monolayer SnO on TiTe2
functional: r2SCAN+rVV10
unrelaxed W_sep: 0.228 J/m^2
interlayer distance: 3.74 angstrom
WF of the contact: 5.02 eV
E_vac(with sheet) − E_vac(without sheet): -0.241 eV

VBr3 in P-1, no. 2, at 300 K
functional: r2SCAN+U+rVV10
lattice thermal conductivity: 2.1 W m-1 K-1
lattice contribution to thermal conductivity in the isotopically pure limit: 2.2 W m-1 K-1
lattice thermal conductivity κL for 100 nm grains: 1.7 W m-1 K-1
lattice thermal diffusivity (D_lat): 1.5 mm²/s
isochoric heat capacity Cv: 1.44 MJ/(m³ K)
heat-capacity-weighted phonon–phonon linewidth in per cent of frequency: 2.2

YCuO3 in Pnma
functional: r2SCAN
vibrational Helmholtz energy A_vib at 50 K: 65 meV per atom
vibrational Helmholtz energy A_vib at 100 K: 63 meV per atom
vibrational Helmholtz energy A_vib at 200 K: 55 meV per atom
vibrational Helmholtz energy A_vib at 298 K: 39 meV per atom
vibrational Helmholtz energy A_vib at 600 K: -45 meV per atom
vibrational Helmholtz energy A_vib at 1000 K: -213 meV per atom

C7H7ClO4 in P-1, no. 2, +4.5% biaxial strain in the (010) plane, other dimensions held
functional: r2SCAN+D3(BJ)
hole eff. mass (directional harmonic avg.): 6.481 m0